First-principles data

| crystal | symmetry | system | functional | remark | result |
|---|---|---|---|---|---|
| In3PAs2 | P21, monoclinic | neutral vacant As site (Va_As) (site 2 of 2), 24-atom cell | LDA | doubtful: the moment doesn't fit the electron count, so bands are partly filled on this k-mesh | theoretical gap between filled and empty levels 0.000 eV |
| In5Al2As7 | P1 | neutral In-on-As antisite (site 6 of 7), 28-atom cell | BLYP | - | theoretical gap between filled and empty levels 0.000 eV |
| ZrTe5 | Cmcm, orthorhombic | Pd substitutional on Zr (Pd_Zr), 25% Pd | LDA | - | theoretical gap between filled and empty levels 0.000 eV |
| scheelite HfGeO4 | - | Ir substitutional on Hf (Ir_Hf), 1 in 10 | DD-RSH-CAM | - | theoretical gap between filled and empty levels 3.736 eV; net spin moment of the cell 1 μB; largest spin moment on one atom 0.652 μB |